Formula, Symmetry, Method, Remark, Result
CaHf₂O₅, P2₁/c, HSE06, -, unit cell volume (32 atoms) 354.2 Å³
HfSSe, P3m1, r2SCAN+D3(BJ), -, unit cell volume (Z = 4) 284.6 Å³
TaSbSe5, I4mm, PBE, -, unit cell volume 657.7 Å³; number of atoms in the cell 14
In₃BP₄, Amm2, GFN1-xTB (tight binding), -, unit cell volume 363.8 Å³; number of atoms in the cell 16
NaRuPb2O6, P21/c, r2SCAN, -, unit cell volume (20 atoms) 260.9 Å³
ScZrRuCu, P4mm, PBEsol, -, unit cell volume 66.57 Å³; number of formula units Z 1
LaAg₂Al₂, I4/mmm, PET-MAD-S 1.6 (machine-learned potential), doubtful: it relaxed to a cell whose proportions differ from the given one's by over 8%, unit cell volume (10 atoms) 212.0 Å³
ZnSe, P6₃/mmc, r2SCAN, -, unit cell volume 75.95 Å³; number of formula units Z 2
Mg₄HgZnO₆, P-3m1, AM05, -, unit cell volume 123.7 Å³; number of atoms in the cell 12
Al₇Mn₂, C2/m, PBEsol, -, unit cell volume (Z = 2) 251.4 Å³; volume per atom 13.97 Å³
Sb₂SSeTe, C2/m, r2SCAN+D3(BJ), -, unit cell volume 563.2 Å³; number of formula units Z 4
SnSi6C7, R3m, PET-OMAD-S (machine-learned potential), -, "unit cell volume (hexagonal axes, 42 atoms) 466.1 Å³"